First-principles data

Crystal & Symmetry & Method & Remark & Result & lab value \\
\hline
Ca3Sm2PuN6 & C2/m & r2SCAN meta-GGA & 4f levels left out & energy above hull (E_hull) 14 meV atom⁻¹; mass density 6.82 g/cm^3; net magnetic moment excluding 4f moments 2 μB per formula unit & - \\
Tl2CuHgBr6 & C2/m & r²SCAN+U+rVV10 & - & energy above hull (E_hull) 28 meV atom⁻¹; mass density 6.25 g/cm^3; SOC-corrected formation energy -0.628 eV per atom & - \\
Nb3SeI4Br3 & P3m1 & r²SCAN+rVV10 & - & energy above hull (E_hull) 0.0 meV atom⁻¹; cohesive energy 3.95 eV per atom; mass density 5.73 g/cm^3; SOC-corrected formation energy -0.918 eV per atom & - \\
Tl3Re2OCl10 & I4/mmm & r²SCAN+rVV10 & - & energy above hull (E_hull) 39 meV atom⁻¹; cohesive energy 3.59 eV per atom; mass density 5.41 g/cm^3; SOC-corrected formation energy -1.110 eV per atom & - \\
Na2SrMg(PO4)2 & C2/c & r2SCAN meta-GGA & - & energy above hull (E_hull) 0.0 meV atom⁻¹; cohesive energy 5.32 eV per atom; mass density 3.57 g/cm^3 & - \\
Cu2HgCl4 & P-42m & r2SCAN meta-GGA & - & energy above hull (E_hull) 69 meV atom⁻¹; cohesive energy 2.56 eV per atom; mass density 4.62 g/cm^3; SOC-corrected formation energy -0.640 eV per atom & - \\
silver antimony sulfide & Pnma & r²SCAN+rVV10 & - & energy above hull (E_hull) 16 meV atom⁻¹; cohesive energy 3.27 eV per atom; mass density 5.25 g/cm^3; SOC-corrected formation energy -0.238 eV per atom & AgSbS2 (phase not stated): density 5.2 g/cm³, formation enthalpy -103 kJ/mol, or -0.267 eV/atom (298 K, EMF) \\
CuPdO3 & Cmmm & r²SCAN+U & - & energy above hull (E_hull) 0.0 meV atom⁻¹; mass density 6.83 g/cm^3 & - \\